Computed values

CdUO4 (Cmmm) | r2SCAN | C_v(50 K): 27.0 J/(mol K) | C_v(100 K): 61.2 J/(mol K) | C_v(200 K): 102.6 J/(mol K) | C_v(298 K): 122.4 J/(mol K) | C_v(600 K): 141.6 J/(mol K) | C_v(1000 K): 146.4 J/(mol K)
half-Heusler IrTiSb | r2SCAN | C_v(50 K): 17.4 J/(mol K) | C_v(100 K): 44.1 J/(mol K) | C_v(200 K): 64.2 J/(mol K) | C_v(298 K): 69.6 J/(mol K) | C_v(600 K): 73.5 J/(mol K) | C_v(1000 K): 74.4 J/(mol K)
MgTe (R-3m) | r²SCAN+rVV10 | C_v(50 K): 18.6 J/(mol K) | C_v(100 K): 32.4 J/(mol K) | C_v(200 K): 43.6 J/(mol K) | C_v(298 K): 46.8 J/(mol K) | C_v(600 K): 49.2 J/(mol K) | C_v(1000 K): 49.6 J/(mol K)
Bi2Te3 (R3m) | r²SCAN+rVV10 | C_v(50 K): 80.0 J/(mol K) | C_v(100 K): 110.0 J/(mol K) | C_v(200 K): 120.5 J/(mol K) | C_v(298 K): 123.0 J/(mol K) | C_v(600 K): 124.5 J/(mol K) | C_v(1000 K): 124.5 J/(mol K); vs experiment: Bi2Te3 (tetradymite, R-3m): heat capacity 124 J/(mol K) (300 K)
Bi4Au3La3 (I-43d) | r²SCAN+rVV10 | C_v(50 K): 152 J/(mol K) | C_v(100 K): 217 J/(mol K) | C_v(200 K): 241 J/(mol K) | C_v(298 K): 245 J/(mol K) | C_v(600 K): 248 J/(mol K) | C_v(1000 K): 249 J/(mol K)
Lu3AlO6 (Cmc21) | r2SCAN | C_v(50 K): 33 J/(mol K) | C_v(100 K): 80 J/(mol K) | C_v(200 K): 150 J/(mol K) | C_v(298 K): 190 J/(mol K) | C_v(600 K): 231 J/(mol K) | C_v(1000 K): 242 J/(mol K)
Na2ZnSi2O6 (Fdd2) | r2SCAN | C_v(50 K): 31 J/(mol K) | C_v(100 K): 84 J/(mol K) | C_v(200 K): 153 J/(mol K) | C_v(298 K): 192 J/(mol K) | C_v(600 K): 244 J/(mol K) | C_v(1000 K): 262 J/(mol K)
InCuSiS4 (I-4) | r2SCAN | C_v(50 K): 42.7 J/(mol K) | C_v(100 K): 85.4 J/(mol K) | C_v(200 K): 133.0 J/(mol K) | C_v(298 K): 151.9 J/(mol K) | C_v(600 K): 168.0 J/(mol K) | C_v(1000 K): 172.2 J/(mol K)
Mg2BaP2 (P-3m1) | r²SCAN+rVV10 | C_v(50 K): 25.5 J/(mol K) | C_v(100 K): 64.0 J/(mol K) | C_v(200 K): 102.0 J/(mol K) | C_v(298 K): 113.5 J/(mol K) | C_v(600 K): 121.5 J/(mol K) | C_v(1000 K): 123.5 J/(mol K)
Sn2Tb2O7 (Fd-3m) | r2SCAN | C_v(50 K): 36 J/(mol K) | C_v(100 K): 92 J/(mol K) | C_v(200 K): 172 J/(mol K) | C_v(298 K): 213 J/(mol K) | C_v(600 K): 255 J/(mol K) | C_v(1000 K): 267 J/(mol K)
ZnCdSe2 (R3m) | r²SCAN+rVV10 | C_v(50 K): 38.8 J/(mol K) | C_v(100 K): 70.8 J/(mol K) | C_v(200 K): 90.4 J/(mol K) | C_v(298 K): 95.6 J/(mol K) | C_v(600 K): 98.8 J/(mol K) | C_v(1000 K): 99.2 J/(mol K)
InAgTeSe (R3m) | r²SCAN+rVV10 | C_v(50 K): 50.8 J/(mol K) | C_v(100 K): 79.6 J/(mol K) | C_v(200 K): 94.0 J/(mol K) | C_v(298 K): 97.2 J/(mol K) | C_v(600 K): 99.2 J/(mol K) | C_v(1000 K): 99.6 J/(mol K)
Ba4P2S (Fd-3m) | r²SCAN+rVV10 | C_v(50 K): 80.5 J/(mol K) | C_v(100 K): 132.3 J/(mol K) | C_v(200 K): 161.0 J/(mol K) | C_v(298 K): 168.0 J/(mol K) | C_v(600 K): 172.9 J/(mol K) | C_v(1000 K): 174.3 J/(mol K)
MgInAlTe4 (I-4) | r²SCAN+rVV10 | C_v(50 K): 75.6 J/(mol K) | C_v(100 K): 121.1 J/(mol K) | C_v(200 K): 155.4 J/(mol K) | C_v(298 K): 165.2 J/(mol K) | C_v(600 K): 172.2 J/(mol K) | C_v(1000 K): 173.6 J/(mol K)
WN2 (Fd-3m) | r2SCAN | C_v(50 K): 12.0 J/(mol K) | C_v(100 K): 26.7 J/(mol K) | C_v(200 K): 46.2 J/(mol K) | C_v(298 K): 55.2 J/(mol K) | C_v(600 K): 67.2 J/(mol K) | C_v(1000 K): 71.7 J/(mol K)
Al2BiSbO8 (Cmmm) | r2SCAN | C_v(50 K): 19 J/(mol K) | C_v(100 K): 65 J/(mol K) | C_v(200 K): 156 J/(mol K) | C_v(298 K): 211 J/(mol K) | C_v(600 K): 271 J/(mol K) | C_v(1000 K): 289 J/(mol K)
TaIrSi (F-43m) | r2SCAN | C_v(50 K): 14.1 J/(mol K) | C_v(100 K): 38.7 J/(mol K) | C_v(200 K): 61.2 J/(mol K) | C_v(298 K): 68.1 J/(mol K) | C_v(600 K): 72.9 J/(mol K) | C_v(1000 K): 74.1 J/(mol K)
NpBr3 (P63/m) | r²SCAN+rVV10 | C_v(50 K): 49.6 J/(mol K) | C_v(100 K): 81.2 J/(mol K) | C_v(200 K): 94.4 J/(mol K) | C_v(298 K): 97.2 J/(mol K) | C_v(600 K): 99.2 J/(mol K) | C_v(1000 K): 99.6 J/(mol K)
SnMgNa2 (P63/mmc) | r2SCAN | C_v(50 K): 37.6 J/(mol K) | C_v(100 K): 71.6 J/(mol K) | C_v(200 K): 90.8 J/(mol K) | C_v(298 K): 95.6 J/(mol K) | C_v(600 K): 98.8 J/(mol K) | C_v(1000 K): 99.2 J/(mol K)
Zn2Cr3O8 (P63mc) | r²SCAN+U | C_v(50 K): 25 J/(mol K) | C_v(100 K): 81 J/(mol K) | C_v(200 K): 181 J/(mol K) | C_v(298 K): 239 J/(mol K) | C_v(600 K): 298 J/(mol K) | C_v(1000 K): 315 J/(mol K)
Zr3GeO8 (I-42m) | r2SCAN | C_v(50 K): 23 J/(mol K) | C_v(100 K): 79 J/(mol K) | C_v(200 K): 169 J/(mol K) | C_v(298 K): 220 J/(mol K) | C_v(600 K): 274 J/(mol K) | C_v(1000 K): 289 J/(mol K)
half-Heusler SnAuY | r2SCAN | C_v(50 K): 32.1 J/(mol K) | C_v(100 K): 57.6 J/(mol K) | C_v(200 K): 69.6 J/(mol K) | C_v(298 K): 72.6 J/(mol K) | C_v(600 K): 74.1 J/(mol K) | C_v(1000 K): 74.7 J/(mol K)
beta-LaB5O9 | r2SCAN | C_v(50 K): 24 J/(mol K) | C_v(100 K): 68 J/(mol K) | C_v(200 K): 140 J/(mol K) | C_v(298 K): 196 J/(mol K) | C_v(600 K): 296 J/(mol K) | C_v(1000 K): 340 J/(mol K)
Bi2Se3 (P-3m1) | r²SCAN+rVV10 | C_v(50 K): 65.5 J/(mol K) | C_v(100 K): 102.5 J/(mol K) | C_v(200 K): 118.5 J/(mol K) | C_v(298 K): 122.0 J/(mol K) | C_v(600 K): 124.0 J/(mol K) | C_v(1000 K): 124.5 J/(mol K); vs experiment: Bi2Se3 (R-3m): heat capacity 124.3 J/(mol K) (298 K)
Pt2PdZnO6 (Cmmm) | r2SCAN | C_v(50 K): 28 J/(mol K) | C_v(100 K): 73 J/(mol K) | C_v(200 K): 139 J/(mol K) | C_v(298 K): 181 J/(mol K) | C_v(600 K): 228 J/(mol K) | C_v(1000 K): 241 J/(mol K)
MnMgO3 (Pnma) | r²SCAN+U | C_v(50 K): 5.5 J/(mol K) | C_v(100 K): 25.5 J/(mol K) | C_v(200 K): 66.5 J/(mol K) | C_v(298 K): 90.0 J/(mol K) | C_v(600 K): 114.0 J/(mol K) | C_v(1000 K): 120.5 J/(mol K)
BiCs3O3 (P213) | r²SCAN+rVV10 | C_v(50 K): 81.2 J/(mol K) | C_v(100 K): 118.3 J/(mol K) | C_v(200 K): 146.3 J/(mol K) | C_v(298 K): 158.9 J/(mol K) | C_v(600 K): 170.1 J/(mol K) | C_v(1000 K): 172.9 J/(mol K)
In4Bi2S9 (P-3c1) | r2SCAN | C_v(50 K): 118 J/(mol K) | C_v(100 K): 234 J/(mol K) | C_v(200 K): 324 J/(mol K) | C_v(298 K): 350 J/(mol K) | C_v(600 K): 368 J/(mol K) | C_v(1000 K): 372 J/(mol K)
InAgCs2Cl6 double perovskite (Fm-3m) | r²SCAN+rVV10 | C_v(50 K): 127 J/(mol K) | C_v(100 K): 193 J/(mol K) | C_v(200 K): 231 J/(mol K) | C_v(298 K): 241 J/(mol K) | C_v(600 K): 247 J/(mol K) | C_v(1000 K): 249 J/(mol K)
Cu2Al2Te3S (C2) | r²SCAN+rVV10 | C_v(50 K): 66.4 J/(mol K) | C_v(100 K): 121.6 J/(mol K) | C_v(200 K): 168.8 J/(mol K) | C_v(298 K): 184.0 J/(mol K) | C_v(600 K): 195.2 J/(mol K) | C_v(1000 K): 198.4 J/(mol K)
VBa2O4 (P21/c) | r²SCAN+U | C_v(50 K): 43.4 J/(mol K) | C_v(100 K): 86.8 J/(mol K) | C_v(200 K): 126.7 J/(mol K) | C_v(298 K): 145.6 J/(mol K) | C_v(600 K): 165.2 J/(mol K) | C_v(1000 K): 170.8 J/(mol K)
Na3GdB2O6 (P21/c) | r2SCAN | C_v(50 K): 40 J/(mol K) | C_v(100 K): 107 J/(mol K) | C_v(200 K): 176 J/(mol K) | C_v(298 K): 212 J/(mol K) | C_v(600 K): 263 J/(mol K) | C_v(1000 K): 283 J/(mol K)